Y6ScGaN8 (P2/m, No. 10) | SCAN | calculated band gap: 0.76 eV
Na3CeSb2Te6 (C2/m, No. 12) | r2SCAN+rVV10 shifted to the HSE06 gap | calculated absorption onset energy minus bandgap: 0.74 eV | optical absorption edge at 10 μm⁻¹ (direct transitions only): 2.84 eV | α_direct at λ = 589 nm: 0.050 per μm | ideal PCE at 0.5 μm absorber thickness (direct transitions only): 8.1 %
C4H12N2O6V2 (P2_1/c, No. 14) | r2SCAN+U+rVV10 | electron effective mass m*: 5.20 m₀
Ba6Mg7H26 (Immm, No. 71), holes | r2SCAN+SOC | peak thermoelectric power factor per relaxation time at room temperature: 8.5 ×10¹⁰ W/(m K² s) | peak thermoelectric power factor per relaxation time at 600 K: 12 ×10¹⁰ W/(m K² s) | peak thermoelectric power factor per relaxation time at 900 K: 13 ×10¹⁰ W/(m K² s)
MgMoRh6 (P4/mmm) | r2SCAN | ⟨q_Bader⟩(Mg): 1.61 e | ⟨q_Bader⟩(Mo): 1.07 e | ⟨q_Bader⟩(Rh): -0.45 e
Zr2Co3 (Immm, No. 71) | r2SCAN | principal component of the electric field gradient at the zirconium site: -4.16 ×10²¹ V/m² | electric field gradient asymmetry η at the zirconium nucleus: 0.02 | Zr quadrupolar coupling constant C_Q (absolute value): 17.7 MHz | frequency of the uppermost Zr NQR line: 5.31 MHz
VPd2Au (I4/mmm, No. 139) | LDA | bulk elastic modulus: 222 GPa
Pt2Ru2GeSi3 (Pm) | r2SCAN | Ru-site bond length averaged over the 10 nearest neighbours: 2.666 angstrom
NaUS3 (P2_1/m, No. 11) | r2SCAN+rVV10 | ⟨q_Bader⟩(Na): 0.86 e | ⟨q_Bader⟩(U): 2.17 e | ⟨q_Bader⟩(S): -1.01 e
Bi2B8O15 (P-1, No. 2), (001) facet, O termination above BiB2O3, from the bulk band edges | r2SCAN | E_vac − E_CBM: 0.36 eV
CaY2Te2Se2 (P2/m, No. 10), at T = 600 K | r2SCAN+rVV10 | median mean free path (MFP) of heat-conducting phonons: 13 nm | median group velocity v_g of the heat carriers: 1.8 km/s | κ-weighted median phonon relaxation time: 7.3 ps
Y2Pt3ZnSi4 (P-4m2) | r2SCAN | principal component of the electric field gradient at the yttrium site: 3.75 ×10²¹ V/m² | electric field gradient asymmetry η at the yttrium nucleus: 0.27 | principal component of the electric field gradient at the zinc site: -3.23 ×10²¹ V/m² | electric field gradient asymmetry η at the zinc nucleus: 0.00 | Zn quadrupolar coupling constant C_Q (absolute value): 9.53 MHz | frequency of the uppermost Zn NQR line: 2.86 MHz